Task: estimate the r2SCAN with independent particles and HSE06's gap result for Pa₂Pb₂O₇ (space group No. 65) (gap: HSE06, wavelength: 589, thickness: 500).
Answer: polarization-dependent absorption edge shift 0.32 eV, abs. coeff. (589 nm) 0.00 per μm, theoretical maximum solar cell efficiency for a film 500 nm thick 0.0 %, electronic contribution to the relative permittivity at the independent-particle level 5.18 and Abbe value 23.0